[PBEsol+DMFT] Ni2SrSi2 (I4/mmm, No. 139): largest lasting moment of a d shell in the paramagnet = 0.058 μB, largest instantaneous moment of a d shell = 0.970 μB, mass enhancement of the quasiparticles = 1.151
[PBEsol+DMFT] LiBaCoH6 (F-43m): largest lasting moment of a d shell in the paramagnet = 0.000 μB, largest instantaneous moment of a d shell = 1.190 μB
[PBEsol+DMFT] MnSi4 (Im-3m, No. 229): largest lasting moment of a d shell in the paramagnet = 0.562 μB, largest instantaneous moment of a d shell = 1.823 μB, mass enhancement of the quasiparticles = 1.459
[PBEsol+DMFT] Co3Al2Ge (Cmmm), on the lattice of Co3Ga2Ge: largest lasting moment of a d shell in the paramagnet = 0.316 μB, largest instantaneous moment of a d shell = 1.358 μB, mass enhancement of the quasiparticles = 1.628